Simulation summary

## stannite-type Cu₂ZnGeS₄
HSE06 + SOC results
undoped Seebeck coefficient (a, 900 K): -468 μV/K
undoped Seebeck coefficient (c, 900 K): -398 μV/K